Calculated properties

BaMg2Bi2 (space group P-3m1), temperature: 900, bands: hse06, carriers: holes, doping: 19 by AMSET without the carriers' screening of phonons (r²SCAN's bands fitted to HSE06's, with spin-orbit coupling) => hole mobility at 900 K (AMSET) 36 cm2/V·s, AMSET hole mobility along the second-best axis at 900 K 39 cm2/V·s, relative contribution of polar optical phonons to hole scattering in the pure crystal at 900 K 94 %, inverse hole lifetime due to polar phonons in the impurity-free crystal at 900 K 134.8 per ps, hole mobility at p = 10¹⁹ cm⁻³ and 900 K (AMSET) 33 cm2/V·s, AMSET-predicted p-type electrical conductivity at a carrier density of 10¹⁹ cm⁻³ and T = 900 K 56 S/cm